Q: What does r2SCAN+rVV10 give for La7GeBi2N2 [I4/mmm, #139]?
A: The absolute value of the nuclear quadrupole coupling constant of bismuth is 111 MHz, the Bi NQR frequency ν_NQR (highest line) is 18.4 MHz, the nitrogen electric field gradient (Vzz) is 0.13 ×10²¹ V/m², the N quadrupolar asymmetry parameter ηQ is 0.00, the absolute value of the nuclear quadrupole coupling constant of nitrogen is 0.066 MHz and the N NQR frequency ν_NQR (highest line) is 0.049 MHz.

Q: What does r2SCAN+rVV10 give for bcc Ta(110) deposited on sillenite Bi12SiO20(110) (remark: this method failed a lab check: work of separation)?
A: The work of separation per unit area is 3.62 J/m^2.

Task: estimate the DFT (r2SCAN) result for Ho2Mn2O7 [Fd-3m, #227].
Answer: B0 219 GPa

Task: estimate the r2SCAN+U result for RbFe(SO4)2 [P-3, #147].
Answer: electron density-of-states effective mass 14 m_0, effective density of states in the conduction band at room temperature 1.2e+21 cm^-3, energy distance to the next-lowest conduction band with the same spin orientation 0.01 eV, effective hole mass 6.8 m_0, density-of-states mass md* for holes 6.9 m_0 and Nv at room temperature 4.6e+20 cm^-3

Q: What does hybrid DFT (HSE06) give for a random alloy of Ba3VPO8 [R-3m]?
A: The calculated band gap is 5.35 eV.

Q: What does G0W0 with the Bethe-Salpeter equation (from r2SCAN) give for Ca6N3ClF2 [P-3m1, #164]?
A: The calculated optical gap E_opt from G_0W_0 plus the Bethe-Salpeter equation is 3.23 eV, the G0W0-BSE energy of the first direct exciton is 3.23 eV and the first singlet exciton binding energy using G0W0 levels is 0.442 eV.

Q: What does r2SCAN+rVV10 give for TcH6F12 [R-3, #148]?
A: The Tc magnetic moment is 0.52 μB.

Q: What does DFT (r2SCAN) give for Be2GeSiP4 [I-4] (at 300 K)?
A: The lattice heat conductivity is 76 W m⁻¹ K⁻¹, the kL (no isotope scattering) is 85 W m⁻¹ K⁻¹, the polycrystalline lattice thermal conductivity (100 nm grain size) is 18 W m⁻¹ K⁻¹, the lattice thermal diffusivity (D_lat) is 41 mm²/s, the constant-volume heat capacity is 1.86 MJ/(m³ K) and the specific-heat-weighted anharmonic phonon linewidth in percent of frequency is 0.25.

Task: estimate the r2SCAN+rVV10 result for C17H12ClNO [P-1, #2].
Answer: mean atomic volume 10.0 Å^3/atom

Q: What does hybrid DFT (HSE06) give for ScBiFe2O6 [R3, #146]?
A: The largest single-site spin moment (m_max) is 4.005 μB.

Task: estimate the DFT (PBEsol) result for HfZrO4 [Pmn21] (+3% uniaxial strain along [100]).
Answer: lowest Γ-point phonon frequency excluding acoustic modes (imaginary reported as negative) 80.42 1/cm, one-third of the trace of the high-frequency dielectric tensor 6.027 and mean long-wavelength refractive index 2.455

Task: estimate the Boltzmann equation in r2SCAN+rVV10 result for Au2SbAsTe2 [P21/c] (temperature: 300).
Answer: isotropic average of the lattice thermal conductivity tensor at room temperature (Boltzmann transport, r2SCAN meta-GGA) 2.54 W m⁻¹ K⁻¹, lattice thermal conductivity along the least conductive direction at room temperature (BTE, r2SCAN) 1.32 W m⁻¹ K⁻¹, κL,max/κL,min at room temperature (r2SCAN, BTE) 2.75, average relative linewidth ⟨Γ/ω⟩ at room temperature from the r2SCAN phonon Boltzmann equation 1.09 % and relative coherence contribution to the lattice thermal conductivity at room temperature (BTE, r2SCAN) 3.42 %

Task: estimate the DFT (r2SCAN) result for Ru5Si3 [Pbam].
Answer: shear modulus 123 GPa and tensile modulus 320 GPa

Task: estimate the r2SCANh result for TiTa2O7 [C2/m, #12].
Answer: calculated Eg^dir 2.87 eV, calculated SOC-corrected band gap 2.86 eV, mass per unit volume 6.53 g cm⁻³ and energy relative to competing phases 37 meV/atom

Task: estimate the DFT (PBEsol) result for Ga5P3AsSb [R3m].
Answer: lowest Γ-point phonon frequency excluding acoustic modes (imaginary reported as negative) 39.21 1/cm, mean phonon thermal conductivity κph at a temperature of 300 K 18.18 W m⁻¹ K⁻¹, lattice thermal conductivity perpendicular to the c axis at room temperature 22.21 W m⁻¹ K⁻¹ and κl,avg (300 K, no isotope scattering) 18.65 W m⁻¹ K⁻¹

Task: estimate the r2SCAN+rVV10 shifted to the HSE06 gap result for Tl3Y2PuTe6 [C2/m, #12].
Answer: calculated blueshift of the absorption onset from the bandgap 0.28 eV, photon energy hν at the 10 per micron onset of direct absorption 2.92 eV, absorption coefficient at 589 nm from direct transitions 3.5 per μm and photovoltaic efficiency limit of a 0.5 μm film from direct optical transitions 24.7 %

Q: What does r2SCAN+rVV10 give for Ba2AlSbTe5 [Pnma]?
A: The formation energy relative to the convex hull is 0.0 meV/atom, the cohesive energy is 3.79 eV atom⁻¹, the mass per unit volume is 5.41 g cm⁻³ and the formation enthalpy with spin-orbit coupling is -1.164 eV atom⁻¹.

Q: What does DFT (r2SCAN) give for SrPd2Cu3 [P6/mmm, #191]?
A: The interband contribution to ε2 at 0.5 eV is 18, the interband contribution to ε2 at 0.75 eV is 33, the interband contribution to ε2 at 1 eV is 23, the interband contribution to ε2 at 1.25 eV is 29, the interband contribution to ε2 at 1.5 eV is 20 and the interband contribution to ε2 at 2 eV is 12.

Q: What does DFT (r2SCAN) give for MgHfNiPt [F-43m, #216]?
A: The real part of the dielectric function at 633 nm is -1.9 and the optical dielectric constant (imaginary part, 633 nm) is 8.7.

Task: estimate the DFT (r2SCAN) result for Mg6PdAu2 [P-3m1, #164] (remark: metallic, and in good metals electrons carry most of the heat).
Answer: Pugh's ratio B/G 2.67, longitudinal acoustic velocity 3.92 km/s, sound velocity vT (shear mode) 1.96 km/s, mean acoustic wave velocity 2.19 km/s, Debye temperature 248 K and minimum lattice thermal conductivity 0.63 W m⁻¹ K⁻¹

Q: What does DFT (r2SCAN) give for La2Au4InAl3 [P-4m2, #115]?
A: The density of states at the Fermi energy including spin-orbit interaction is 0.53 per eV per atom.

Task: estimate the DFT (r2SCAN) result for MgHf3B8 [P6/mmm].
Answer: formation energy from the elements -0.85 eV atom⁻¹

Q: What does DFT (r2SCAN) give for NaBa2Cu3S5 [C2/m, #12]?
A: The Pugh's ratio B/G is 2.15, the longitudinal acoustic velocity is 4.34 km/s, the sound velocity vT (shear mode) is 2.32 km/s, the mean acoustic wave velocity is 2.60 km/s, the Debye temperature is 279 K and the minimum lattice thermal conductivity is 0.65 W m⁻¹ K⁻¹.

Task: estimate the DFT (r2SCAN) result for Ca2NiCoN2 [P42/mnm, #136].
Answer: mass per unit volume 4.25 g cm⁻³, energy relative to competing phases 9 meV/atom, cohesive energy 4.58 eV atom⁻¹ and electronic density of states at the Fermi level N(EF) 0.23 per eV per atom